* CsGdTeSe [No. 186]: r²SCAN+rVV10 magnetization M 0.00 μB/atom
* La4C2N5 [No. 12]: r2SCAN mean atomic volume 14.5 Å³/atom
* Cr2S3 [No. 167]: r2SCAN electron band mass 1.80 m0
* PbTmInCl6 [P-31c]: r²SCAN+rVV10 shifted to the HSE06 gap (remark: 4f levels left out) threshold energy for direct absorption of 1 per micrometer 4.36 eV, calculated absorption edge offset above Eg 0.06 eV, threshold energy for direct absorption of 10 per micrometer 4.58 eV, direct absorption coefficient at 589 nm 0.00 per μm, maximum theoretical PV efficiency for a 0.5-micrometer-thick absorber (direct absorption only) 0.0 %